PtRh$_{2}$Cr (No. 123) by DFT-r2SCAN => convex hull distance ΔE$_{hull}$ 1 meV per atom, cohesive energy E$_{c}$ 5.25 eV atom⁻¹, total DOS at the Fermi energy 1.00 per eV per atom, bare electronic specific heat coefficient γ 9.48 mJ/(mol K²), mass density 13.44 g/cm³, formation energy with SOC -0.237 eV atom⁻¹
B$_{15}$Co$_{70}$Fe$_{10}$Zr$_{5}$ glass by DFT-r2SCAN (remark: a learned potential made the glass) => vibrational entropy S$_{vib}$ at 300 K 3.24 k_B per atom, zero point energy E$_{ZP}$ 44.6 meV per atom
rock-salt TaC (Fm-3m) by r²SCAN, harmonic => ratio of upper to lower edge energy of the lowest-energy phonon gap with the r2SCAN meta-GGA (taken as 1 if gapless) 3.13, DFT-r2SCAN zero point energy 68.9 meV per atom, DFT (r2SCAN) vibrational entropy at T = 298 K 42.6 J/(mol K); vs observed: standard entropy = 42.37 J/(mol K) (298 K)
aluminum selenide (Al$_{2}$Se$_{3}$) (No. 9) by r²SCAN+rVV10 => constant-volume heat capacity at 50 K 35.5 J/(mol K), constant-volume heat capacity at 100 K 67.0 J/(mol K), constant-volume heat capacity at 200 K 99.5 J/(mol K), constant-volume heat capacity at 298 K 111.5 J/(mol K), constant-volume heat capacity at 600 K 121.0 J/(mol K), constant-volume heat capacity at 1000 K 123.5 J/(mol K); vs observed: heat capacity = 118 J/(mol K) (monoclinic, 298.15 K)
Ba4Hf3O10 (I4/mmm) by DFT-r2SCAN => volume V at T = 300 K 15.61 A^3/atom, crystal density (300 K) 7.79 g/cm³, static bulk modulus 143 GPa, modulus of hydrostatic compression at a temperature of 0 K 140 GPa, modulus of hydrostatic compression at a temperature of 300 K 137 GPa, heat capacity C$_{p}$ at 300 K 362 J/(mol K)
β-ruthenium tetraphosphide (RuP4) by DFT-r2SCAN => constant-volume heat capacity at 50 K 7.5 J/(mol K), constant-volume heat capacity at 100 K 35.0 J/(mol K), constant-volume heat capacity at 200 K 80.0 J/(mol K), constant-volume heat capacity at 298 K 100.5 J/(mol K), constant-volume heat capacity at 600 K 118.0 J/(mol K), constant-volume heat capacity at 1000 K 122.0 J/(mol K)
Pd$_{2}$IrRu (No. 160) by DFT-r2SCAN => convex hull distance ΔE$_{hull}$ 80 meV per atom, cohesive energy E$_{c}$ 5.35 eV atom⁻¹, total DOS at the Fermi energy 1.19 per eV per atom, bare electronic specific heat coefficient γ 11.20 mJ/(mol K²), mass density 14.61 g/cm³, formation energy with SOC 0.048 eV atom⁻¹
Pd2NiAl (I4/mmm) by DFT-r2SCAN => convex hull distance ΔE$_{hull}$ 77 meV per atom, cohesive energy E$_{c}$ 4.66 eV atom⁻¹, total DOS at the Fermi energy 0.69 per eV per atom, bare electronic specific heat coefficient γ 6.52 mJ/(mol K²), mass density 9.26 g/cm³
SnSr$_{2}$Si$_{2}$ (No. 65) by DFT-r2SCAN => convex hull distance ΔE$_{hull}$ 53 meV per atom, cohesive energy E$_{c}$ 3.76 eV atom⁻¹, total DOS at the Fermi energy 0.30 per eV per atom, bare electronic specific heat coefficient γ 3.55 mJ/(mol K²), mass density 4.30 g/cm³, formation energy with SOC -0.520 eV atom⁻¹
KVO3 (Pbcm) by DFT-r2SCAN => constant-volume heat capacity at 50 K 27.0 J/(mol K), constant-volume heat capacity at 100 K 54.0 J/(mol K), constant-volume heat capacity at 200 K 81.0 J/(mol K), constant-volume heat capacity at 298 K 95.5 J/(mol K), constant-volume heat capacity at 600 K 114.0 J/(mol K), constant-volume heat capacity at 1000 K 120.5 J/(mol K)
Ca5Al2P6 (Pbam) by DFT-r2SCAN => phonon contribution to the entropy (T = 50 K) 17 J/(mol K), phonon contribution to the entropy (T = 100 K) 84 J/(mol K), phonon contribution to the entropy (T = 200 K) 230 J/(mol K), phonon contribution to the entropy (T = 298 K) 341 J/(mol K), phonon contribution to the entropy (T = 600 K) 554 J/(mol K), phonon contribution to the entropy (T = 1000 K) 716 J/(mol K)
Cr$_{6}$C$_{2}$N (No. 162) by DFT-r2SCAN => convex hull distance ΔE$_{hull}$ 76 meV per atom, cohesive energy E$_{c}$ 4.67 eV atom⁻¹, total DOS at the Fermi energy 0.54 per eV per atom, bare electronic specific heat coefficient γ 11.34 mJ/(mol K²), mass density 6.29 g/cm³
Ca2AuZn4Si3 (P-4m2) by DFT-r2SCAN => convex hull distance ΔE$_{hull}$ 66 meV per atom, cohesive energy E$_{c}$ 3.12 eV atom⁻¹, total DOS at the Fermi energy 0.23 per eV per atom, bare electronic specific heat coefficient γ 5.4 mJ/(mol K²), mass density 5.72 g/cm³, formation energy with SOC -0.378 eV atom⁻¹
CuTi$_{2}$Sb$_{3}$ (No. 115) by DFT-r2SCAN => convex hull distance ΔE$_{hull}$ 71 meV per atom, cohesive energy E$_{c}$ 3.81 eV atom⁻¹, total DOS at the Fermi energy 0.61 per eV per atom, bare electronic specific heat coefficient γ 8.64 mJ/(mol K²), mass density 7.35 g/cm³, formation energy with SOC -0.325 eV atom⁻¹
tetragonal CsAuBr3 perovskite (I4/mmm) by r²SCAN+rVV10 => phonon contribution to the entropy (T = 50 K) 68.0 J/(mol K), phonon contribution to the entropy (T = 100 K) 133.5 J/(mol K), phonon contribution to the entropy (T = 200 K) 212.0 J/(mol K), phonon contribution to the entropy (T = 298 K) 260.5 J/(mol K), phonon contribution to the entropy (T = 600 K) 346.5 J/(mol K), phonon contribution to the entropy (T = 1000 K) 410.0 J/(mol K)
B$_{5}$N$_{35}$Ta$_{10}$Zr$_{50}$ glass by DFT-r2SCAN (remark: a learned potential made the glass; some cells are partly ordered) => D(E$_{F}$) 0.44 per eV per atom, noninteracting Sommerfeld coefficient 1.2 ×10⁻⁴ k_B/K per atom
GaLa$_{3}$C (No. 12) by DFT-r2SCAN => convex hull distance ΔE$_{hull}$ 57 meV per atom, cohesive energy E$_{c}$ 4.81 eV atom⁻¹, total DOS at the Fermi energy 0.54 per eV per atom, bare electronic specific heat coefficient γ 6.35 mJ/(mol K²), mass density 6.08 g/cm³
SnCrF$_{7}$ (No. 20) by PET-OMat, harmonic, at constant volume, on a structure that the potential relaxed and DFT didn't => harmonic vibrational heat capacity at T = 298 K using a machine-learning force field (MLFF) 185.4 J/(mol K)
C$_{8}$H$_{4}$O$_{4}$Sn (No. 5) by r²SCAN+rVV10 => phonon contribution to the entropy (T = 50 K) 29 J/(mol K), phonon contribution to the entropy (T = 100 K) 76 J/(mol K), phonon contribution to the entropy (T = 200 K) 156 J/(mol K), phonon contribution to the entropy (T = 298 K) 221 J/(mol K), phonon contribution to the entropy (T = 600 K) 388 J/(mol K), phonon contribution to the entropy (T = 1000 K) 552 J/(mol K)
PtCu4Si (C2/m) by DFT-r2SCAN => convex hull distance ΔE$_{hull}$ 55 meV per atom, cohesive energy E$_{c}$ 4.50 eV atom⁻¹, total DOS at the Fermi energy 0.33 per eV per atom, bare electronic specific heat coefficient γ 4.68 mJ/(mol K²), mass density 10.75 g/cm³, formation energy with SOC -0.166 eV atom⁻¹
Fe$_{3}$B$_{5}$ (No. 11), double counting: fixed, bands: pbesol, kelvin: 600 by PBEsol+DMFT at 600 K with a fixed double counting => magnetic-ion character at the poorer band edge in DMFT, set to 0 if gapless or if a wide band determines the gap 0.00 %, electronic heat capacity coefficient by DMFT 48.8 mJ/(mol K²)
AuRu$_{2}$La$_{5}$ (No. 140) by DFT-r2SCAN => convex hull distance ΔE$_{hull}$ 20 meV per atom, cohesive energy E$_{c}$ 4.91 eV atom⁻¹, total DOS at the Fermi energy 0.70 per eV per atom, bare electronic specific heat coefficient γ 13.20 mJ/(mol K²), mass density 8.24 g/cm³, formation energy with SOC -0.456 eV atom⁻¹
ZrMgSc$_{4}$ (No. 12) by DFT-r2SCAN => convex hull distance ΔE$_{hull}$ 79 meV per atom, cohesive energy E$_{c}$ 3.86 eV atom⁻¹, total DOS at the Fermi energy 1.04 per eV per atom, bare electronic specific heat coefficient γ 14.70 mJ/(mol K²), mass density 3.37 g/cm³
lead dioxide (PbO$_{2}$) (No. 12) by DFT-r2SCAN => constant-volume heat capacity at 50 K 14.4 J/(mol K), constant-volume heat capacity at 100 K 29.4 J/(mol K), constant-volume heat capacity at 200 K 50.4 J/(mol K), constant-volume heat capacity at 298 K 60.9 J/(mol K), constant-volume heat capacity at 600 K 70.8 J/(mol K), constant-volume heat capacity at 1000 K 73.2 J/(mol K); vs observed: PbO2 (β, tetragonal, P42/mnm): heat capacity = 64.6 J/(mol K) (298 K)